Calculated properties

Fe2Pd7 (P-62m, hexagonal) | GGA-PBEsol (remark: another spin order may be lower) | total spin moment per formula unit: 8.54 μB
LuTaW4 (F-43m) | r²SCAN | total spin moment per formula unit: 0.00 μB
copper antimony ditelluride (P3m1, trigonal) | HSE | total spin moment per formula unit: 0.00 μB
Ni2TiAl (Fm-3m) | r²SCAN | total spin moment per formula unit: 0.00 μB
La2Cu2Br (P-6m2, hexagonal) | r²SCAN | total spin moment per formula unit: 0.00 μB
LaMn2Ga2 (I4/mmm, tetragonal) | r2SCAN+rVV10 (remark: not the ground state) | total spin moment per formula unit: 7.41 μB
Zn4B6O13 (I-43m, cubic) | r²SCAN | total spin moment per formula unit: 0.00 μB
CuNi2SeS2 (Cmc21, orthorhombic) | r²SCAN | total spin moment per formula unit: 0.00 μB